Calculated properties

formula  space group  case  method  remark  result
tetragonal Ta2Rh9Cu  #123  -  r2SCAN meta-GGA  -  Ta 5d electron count per atom (filled states) 3.7; centroid of the occupied Ta 5d PDOS (E_F = 0) -3.32 eV; Rh 4d electron count per atom (filled states) 8.2; centroid of the occupied Rh 4d PDOS (E_F = 0) -2.92 eV; Cu 3d electron count per atom (filled states) 9.7; centroid of the occupied Cu 3d PDOS (E_F = 0) -2.60 eV
tetragonal Al5P4Sb  #82  -  DFT-LDA  -  calculated lowest direct bandgap 1.646 eV
SnGe3  R-3  (11-20) surface, 5.2 Å film  r2SCAN meta-GGA  -  vacuum work function 4.69 eV
tetragonal Sc2MgRuC  #123  -  r2SCAN meta-GGA  -  volume-normalized absorption cross section of a small nanosphere in water (400–700 nm) 17 μm²/μm³; volume-normalized absorption cross section of a small nanosphere in water (700–1350 nm) 3.9 μm²/μm³
orthorhombic GeRuSe  #31  -  DD-RSH-CAM with spin-orbit coupling  -  calculated smallest vertical gap relative to the band gap E_g, both from DD-RSH-CAM 0.38 eV
La17Al4Si9N33  F-43m  -  r2SCAN meta-GGA  -  shear modulus μ 66.6 GPa; modulus of elasticity in tension 173 GPa; ν 0.30; density 5.79 g/cm3; bulk modulus B 146 GPa; A^U 0.00
triclinic Mg2SnVO6  #1  -  r2SCAN+U  -  V spin moment magnitude (with SOC) 0.77 μB; total spin magnetic moment with spin-orbit coupling 1.00 μB per formula unit
tetragonal La2Ni3GaGe4  #115  -  r2SCAN meta-GGA  -  volume-normalized absorption cross section of a small nanosphere in water (400–700 nm) 15 μm²/μm³; volume-normalized absorption cross section of a small nanosphere in water (700–1350 nm) 6.8 μm²/μm³
tetragonal ZrCo2Zn  #123  -  r2SCAN meta-GGA  -  product of resistivity and electron mean free path along the least favourable axis 97.4 ×10⁻¹⁶ Ω m²
orthorhombic Ba2LuInSe5  #36  -  r2SCAN+rVV10  without LO-TO splitting  highest-frequency Γ mode without LO–TO splitting 251 cm^-1
TaNbMo2  P4/mmm  -  r2SCAN meta-GGA  -  bulk modulus B 234 GPa
a-Si0.795B0.205:H (22 at.% H, density 1.981 g/cm³)  -  -  r2SCAN+rVV10  a learned potential made the glass  modulus of elasticity in tension 81.989 GPa; mean coordination number ⟨r⟩ 4.150; bond length averaged over all bonds 2.251 Å; formation energy per atom 0.261 eV per atom; hydrostatic pressure -1.922 GPa